First-principles data

With r²SCAN+D3(BJ), we obtain for AlTe (space group Fm-3m) a conventional cell volume of 195.0 Å³, a number of formula units Z of 4 and a volume per atom of 24.37 Å³. With r²SCAN+SOC, we obtain for ZrZn4Sb2As2 (space group P4/mmm) a unit cell volume (Z = 1) of 202.7 Å³. With PBE, we obtain for HfGe2NbO8 (space group C222) a cell volume V of 309.0 Å³ and a number of atoms in the cell of 24. Calculations on Hf3Sr4Ba2O10S2 (space group Cmce) with r2SCAN yield a cell volume (Z = 4) of 1442 Å³.